First-principles data

When Ag4InSn3Sb4 in Pm is calculated with DFT-PBEsol, the unit cell volume is 277.5 Å³ and the number of atoms in the cell is 12. When WC-type RuB is calculated with DFT (r2SCAN), the conventional cell volume (Z = 1) is 20.10 Å³. We ran PET-OMAD-S (machine-learned potential) on BiAuCs<sub>2</sub> in Cmcm, orthorhombic and found that its unit cell volume is 668.7 Å³ and its number of formula units Z is 4. We ran PBEsol+D3(BJ) on Ba<sub>2</sub>GeSe<sub>4</sub> in Ama2, orthorhombic and found that its conventional cell volume (28 atoms) is 829.3 Å³. We ran MACE-MPA-0 (machine-learned potential) on rock-salt LaAs in Fm-3m and found that its cell volume V (Z = 4) is 238.7 Å³ and its volume per atom is 29.84 Å³. We ran r2SCAN+rVV10 on Nb<sub>2</sub>LaCsO<sub>7</sub> in P4/mmm, tetragonal and found that its unit-cell volume (Z = 1) is 170.2 Å³. We ran r2SCAN+rVV10 on Ba5In2Bi6 in Pbam and found that its cell volume (26 atoms) is 1037 Å³. We ran PET-OMat-S (machine-learned potential) on Mo5Ni in P-6m2 and found that its cell volume is 91.36 Å³ and its number of atoms in the cell is 6.